Task: estimate the r²SCAN+rVV10 with HSE06 band edges result for the cubic NiAl(111)/rhombohedral CrGeTe3(0001) contact (remark: this method failed a lab check: a barrier's change between two metals on one substrate).
Answer: Schottky barrier to the valence band 0.435 eV

Q: What does r²SCAN with HSE06 band edges give for crystalline Nb3AlN4 on an a-ZrO2 substrate (remark: a learned potential made the glass; doubtful)?
A: The Schottky barrier to the valence band is 4.267 eV.

Q: What does r²SCAN+rVV10 with HSE06 band edges give for monolayer BiOI on Mg(0001) (remark: this method failed a lab check: a barrier's change between two contacts, against spectra)?
A: The Schottky barrier to the valence band is 2.61 eV.

Task: estimate the r²SCAN with hybrid band edges result for the GaN–a-Ga0.9Be0.1O1.45 interface (remark: a learned potential made the glass).
Answer: hole barrier height 1.019 eV

Q: What does r²SCAN with HSE06 band edges give for crystalline TaTiN2 on an a-HfSiO4 substrate, with 7 interfacial O atoms per nm² (remark: a learned potential made the glass; doubtful)?
A: The Schottky barrier to the valence band is 3.587 eV.

Task: estimate the r²SCAN+rVV10 with HSE06 band edges result for the Al(110)/Bi2Se3 monolayer contact (remark: the sheet didn't stay whole; this method failed a lab check: a barrier's change between two contacts, against spectra).
Answer: Schottky barrier to the valence band 1.648 eV

Task: estimate the r²SCAN with HSE06 band edges result for Sn on an a-ZrO2 substrate (remark: a learned potential made the glass; doubtful).
Answer: Schottky barrier to the valence band 3.78 eV